First-principles data

| crystal | symmetry | system | method | remark | result |
|---|---|---|---|---|---|
| MgZrO3 | R3c | (11-20) surface, ending in half a plane of O over O, half a plane of O and Mg2Zr2 | DFT-r2SCAN | - | occupied surface-state energy referenced to the valence band top 0.58 eV; empty surface state depth below EC 0.21 eV; directionally averaged tensile surface stress 3.5 N/m |
| RbLiF2 | C2/c | (001) surface, ending in Rb over F | DFT-r2SCAN | - | occupied surface-state energy referenced to the valence band top 0.54 eV; directionally averaged tensile surface stress 0.3 N/m |
| Ba₂MgB₂O₆(011̄5) surface | No. 166 | top layer O, then 2 O | DFT-r2SCAN | - | occupied surface-state energy referenced to the valence band top 0.23 eV; empty surface state depth below EC 1.26 eV; directionally averaged tensile surface stress 0.3 N/m |
| VSrHTeO₆(100) surface | No. 14 | top layer SrHO, then O | DFT-r2SCAN | - | occupied surface-state energy referenced to the valence band top 0.35 eV; directionally averaged tensile surface stress 1.1 N/m |
| LaCO | C2/m | (010) surface, ending in LaCO over LaCO | DFT-r2SCAN | - | occupied surface-state energy referenced to the valence band top 0.38 eV; directionally averaged tensile surface stress 0.0 N/m |
| VMg₄O₅(110) surface | No. 87 | top layer MgO, then MgO and VO | r2SCAN+U | - | occupied surface-state energy referenced to the valence band top 0.30 eV; empty surface state depth below EC 1.53 eV; directionally averaged tensile surface stress 1.4 N/m |
| Ta₂Pr₂O₇Cl₂(010) surface | No. 12 | top layer Ta2Pr2O7Cl2, then Ta2Pr2O7Cl2 | DFT-r2SCAN | 4f levels left out | occupied surface-state energy referenced to the valence band top 0.29 eV; empty surface state depth below EC 0.35 eV; directionally averaged tensile surface stress 1.5 N/m |
| SiAs₄Se₈(100) surface | No. 216 | top layer As₂Se₄, then Si | r2SCAN+rVV10 | - | occupied surface-state energy referenced to the valence band top 0.12 eV; directionally averaged tensile surface stress 0.7 N/m |
| Ba(BF₄)₂ (barium tetrafluoroborate) | No. 12 | (111̄) facet, top layer 2 F, then F | DFT-r2SCAN | - | occupied surface-state energy referenced to the valence band top 0.39 eV; directionally averaged tensile surface stress 0.6 N/m |